DFT results

Formula & Space group & System & Theory & a-axis κ$_{ph}$ within one 100 nm crystallite [W m⁻¹ K⁻¹] & κ$_{L}$ ∥ b (within one 100 nm grain) [W m⁻¹ K⁻¹] & κ$_{L}$ along c in a single 100 nm grain [W m⁻¹ K⁻¹] \\
\hline
GdPS & Pnma, #62 & at 600 K & DFT (r2SCAN) & 2.6 & 3.4 & 1.3 \\